Calculations on Cd2TeSe(10-12) surface in P3m1, No. 156 (half a plane of Cd termination above Te, from the bulk band edges) with r²SCAN+rVV10 yield a CBM depth below vacuum of 4.9 eV.
With r2SCAN meta-GGA, we obtain for MnPt12Sn3 in P4/mmm, No. 123 a net spin moment of 0.3 μ_B/atom.